When hole carriers in Ba$_{2}$Bi$_{2}$O$_{2}$Se$_{3}$ in C2/m, No. 12 is calculated with r2SCAN with spin–orbit coupling (remark: The undoped crystal's own electrons and holes change the coefficient by 10 μV/K or more up to 10¹⁸ per cm³ at 900 K, and the second set's often at heavier doping and lower temperature too. Those values hang on the gap, and on giving electrons and holes the same relaxation time. r2SCAN usually makes a gap too narrow. HSE06 gives these bands a gap of 1.42 eV), the S at carrier concentration 1e+18 cm⁻³ and T = 300 K is 480 μV/K, the S at carrier concentration 1e+19 cm⁻³ and T = 300 K is 290 μV/K, the S at carrier concentration 1e+20 cm⁻³ and T = 300 K is 138 μV/K and the S at carrier concentration 1e+21 cm⁻³ and T = 300 K is 45 μV/K.
We ran DFT-PBEsol on Pd$_{2}$Sn$_{2}$Sr in I4/mmm, No. 139 and found that its formation energy from the elements is -0.71 eV/atom.
We ran PET-MAD-S 1.6 (machine-learned potential) on At$_{2}$H$_{4}$Li$_{5}$Na in C222, No. 21 and found that its average volume per atom is 16.1 Å^3/atom.
When Ni$_{3}$O$_{8}$P$_{2}$ in P-1, No. 2 is calculated with r2SCAN+U, the closest P–O contact distance is 1.52 Å and the closest Ni–O contact distance is 1.98 Å.
We ran hybrid DFT (HSE06) on K3InPa2Te6 in C2/m and found that its computed smallest valence-to-conduction band separation at the same k-point is 1.10 eV.
We ran DFT (r2SCAN) on Ca2RuO5 in C2/c and found that its density ρ is 4.25 g/cm3, its ΔE vs. competing phases is 72 meV per atom, its cohesive energy E$_{c}$ is 5.23 eV/atom and its N(E$_{F}$) is 0.14 per eV per atom.
When KNpO$_{6}$Ta in Imma, No. 74 is calculated with r2SCAN shifted to the HSE06 gap, the long-wavelength index of refraction is 2.01, the electronic contribution to the dielectric constant is 4.06, the index of refraction at 589 nm is 2.09, the optical birefringence (λ → ∞) is 0.021, the double refraction for 589 nm light is 0.025 and the V$_{d}$ is 19.
When Mo$_{2}$P$_{2}$Sb$_{3}$ in C2/m, No. 12 is calculated with r2SCAN+rVV10, the average volume per atom is 21.3 Å^3/atom.
When the interface between Al$_{0.5}$Zr$_{0.5}$O$_{1.07}$N$_{0.46}$ and 4H-SiC is calculated with r2SCAN with hybrid band edges (remark: a learned potential made the glass; this method failed a lab check: barrier for electrons), the electron tunneling barrier is -0.0620 eV.
We ran r2SCAN with spin–orbit coupling on Ta6CoRh5 in Immm and found that its Co orbital moment for magnetization along the b axis is 0.064 Bohr magnetons and its orbital magnetic moment of cobalt with spins along the a axis is 0.074 Bohr magnetons.
When CmZn$_{3}$As$_{3}$ in R-3, No. 148 is calculated with DFT (r2SCAN), the conduction-band effective mass is 0.47 m₀.
We ran DFT (r2SCAN) on Ti2WMo2Mn6In in Immm and found that its net magnetization is 0.95 μ_B/atom.
When C$_{2}$CuInTi$_{4}$ in P-6m2, No. 187 is calculated with DFT (r2SCAN), the imaginary part of the interband dielectric function at 0.5 eV is 48, the imaginary part of the interband dielectric function at 0.75 eV is 42, the imaginary part of the interband dielectric function at 1 eV is 31, the imaginary part of the interband dielectric function at 1.25 eV is 23, the imaginary part of the interband dielectric function at 1.5 eV is 19 and the imaginary part of the interband dielectric function at 2 eV is 15.
When interstitial H in zinc-blende CdSe in F-43m (in the growth that favours it most) is calculated with r2SCAN+rVV10 with HSE06 band edges, the formation energy for E$_{F}$ in the middle of the band gap is 1.45 eV.
When InO$_{3}$Tb in P6$_{3}$cm, No. 185 (at 300 K) is calculated with DFT (r2SCAN), the phonon frequency at 50% of cumulative κ$_{lat}$ (grain size 100 nm) is 71 cm^-1 and the phonon frequency at 90% of cumulative κ$_{lat}$ (grain size 100 nm) is 150 cm^-1.
We ran DFT (r2SCAN) on Sr(OH)2 in Pnma and found that its Fröhlich α (electrons) is 2.96, its electron-polaron binding energy E$_{b}$ is 169 meV, its electron polaron effective mass is 0.87 m₀, its Fröhlich coupling constant α for holes is 9.19 and its average LO phonon energy is 55 meV.